Computed values

| crystal | symmetry | system | method | remark | result | expt. |
|---|---|---|---|---|---|---|
| Sn₃CSi₂ | No. 44 | - | HSE06 | - | lowest optical phonon at the zone centre (negative if imaginary) 35.51 cm⁻¹ | - |
| Ti₂Ru | No. 164 | - | PBEsol | - | density of states within about 0.2 eV of the Fermi level 1.051 states/eV per atom; spin polarisation near the Fermi level -1.90 %; shear modulus (Hill average) 62.41 GPa; Young's modulus (Hill average) 168.0 GPa; elastic constant C11 262.6 GPa; elastic constant C12 144.1 GPa | - |
| Ba2Si | Pnma | V on Ba's site, site 4c at 0.15 0.25 0.58 | r2SCAN with HSE06 band edges | - | transition level above valence band (+3/+2) 0.03 eV; transition level below conduction band (+3/+2) 0.27 eV; transition level above valence band (+2/+1) 0.08 eV; transition level below conduction band (+2/+1) 0.22 eV; transition level above valence band (+1/0) 0.22 eV; transition level below conduction band (+1/0) 0.08 eV | - |
| ZnTi₄N₂S | No. 187 | - | r2SCAN | - | colour CIELAB (L*) 78; colour CIELAB (a*) -2; colour CIELAB (b*) 2; colour CIELAB (C*) 3 | - |
| La₄SnTe₂S | No. 74 | - | r2SCAN+rVV10 | - | formation energy -1.77 eV per atom | - |
| Rb₂CdF₄ | No. 139 | (001) biaxial strain, ε = +0.8% | HSE06+BSE | - | binding energy of the lowest direct exciton 1.559 eV; energy of the lowest bright exciton 5.420 eV; refractive index at 589 nm with excitons 1.554 | - |
| YSiO | No. 166 | - | SevenNet-0 (machine-learned potential) | without LO-TO splitting | highest zone-center phonon frequency 372 cm⁻¹ | - |
| Mg₃Se₂S | No. 9 | electrons as charge carriers | r2SCAN + spin-orbit coupling | - | highest power factor over relaxation time (with a coefficient of at least 100 microvolt per K, 300 K) 2.0 ×10¹⁰ W/(m K² s); highest power factor over relaxation time (with a coefficient of at least 100 microvolt per K, 600 K) 6.2 ×10¹⁰ W/(m K² s) | - |
| Y₈Cu₄MnFe₃O₂₀ | No. 6 | - | r2SCAN+U | - | gain of a spin spiral over the lowest collinear order 2.3 meV per magnetic atom; angle from collinear of the spiral's nearest spins that turn 79 ° | - |
| scandium aluminate perovskite | - | valence-band holes | r2SCAN + spin-orbit coupling | - | Seebeck coefficient at 600 K (doping 1e+18 per cm³) 690 μV/K; Seebeck coefficient at 600 K (doping 1e+19 per cm³) 493 μV/K; Seebeck coefficient at 600 K (doping 1e+20 per cm³) 299 μV/K; Seebeck coefficient at 600 K (doping 1e+21 per cm³) 139 μV/K | - |
| Mg₆ZnGa | No. 200 | - | r2SCAN+D3(BJ) | - | volume 19.6 Å³ per atom | - |
| Pb₂SnCdTe₄ | No. 166 | - | SevenNet-0 (machine-learned potential) | - | elastic constant C44 21.45 GPa; Poisson's ratio (Hill average) 0.322; longitudinal speed of sound in a polycrystal 2.919 km/s; transverse speed of sound in a polycrystal 1.494 km/s; elastic Debye temperature 155.4 K | - |
| Na₂CuSnSe₄ | No. 82 | - | HSE06 | - | sizes of the largest moments within atomic spheres (Cu) 0.43 μB | - |
| ordered Ta₀.₅Nb₀.₅ | No. 227 | - | PBEsol | - | resistivity at 300 K 14.4 μΩ cm | Ta0.5Nb0.5 (alloy, Im-3m): resistivity = 16.66 μΩ cm (300 K, drawn wire) |
| Hf₂PdCu | No. 123 | - | r2SCAN | - | states at the Fermi level per eV per atom of its element (Hf 5d) 1.35; states at the Fermi level per eV per atom of its element (Pd 4d) 0.22; states at the Fermi level per eV per atom of its element (Cu 3d) 0.27 | - |
| DyCoGa₅ | No. 123 | - | r2SCAN | - | density 8.04 g/cm³; energy above competing phases -4 meV/atom; states at Fermi level 0.25 per eV per atom | - |
| Ca2CuZn4Ga3 | P-4m2 | - | r2SCAN | - | interband ε2 (3 eV) 10; interband ε2 (5 eV) 5.8 | - |
| Cu₅Co₇ | No. 156 | keeping the Ru₅Co₇ lattice | PBEsol | - | net magnetic moment 0.99 μB per atom | - |
| HfSn4S6Se4 | P3m1 | +0.75% biaxial strain in the (0001) plane | HSE06+D3(BJ) | - | calculated smallest direct gap 1.698 eV | - |
| NaUCl₆ | No. 12 | - | r2SCAN+rVV10 | - | nearest neighbours (U–Cl) 2.52 Å; nearest neighbours (Na–Cl) 2.78 Å | - |
| C16H13ClO2S | P-1 | O vacancy, site 2i at 0.31 0.68 0.3, in equilibrium with the phases into which the crystal would decompose | r2SCAN+rVV10 with HSE06 band edges | Its formation energy is below zero at every Fermi level, so either the crystal takes up this defect in bulk, or a competing phase that would limit it isn't listed | formation energy with Fermi level in mid gap -1.27 eV | - |
| PbPa₂O₆ | No. 71 | neutral O-site vacancy, O-rich | r2SCAN | - | formation energy 4.09 eV | - |
| Sr₂BN₂I | No. 11 | temp. 300 K | r2SCAN | - | median free path (heat carriers) 11 nm; median speed (heat carriers) 1.6 km/s; median lifetime (heat carriers) 7.5 ps | - |
| Cs₃NbTe₄ | No. 62 | temperature: 300 | Boltzmann equation in r2SCAN+rVV10 | - | mean lattice thermal conductivity in r2SCAN with dispersion forces at 300 K 0.18 W/(m K); lattice thermal conductivity in its worst direction at 300 K by the Boltzmann equation in r2SCAN 0.17 W/(m K); ratio of the best direction's lattice thermal conductivity to the worst's at 300 K by the Boltzmann equation in r2SCAN 1.10; mean width of the phonons, as a share of their frequency, at 300 K by the Boltzmann equation in r2SCAN 6.90 %; share of the lattice thermal conductivity that is tunnelling between modes at 300 K by the Boltzmann equation in r2SCAN 59.07 % | - |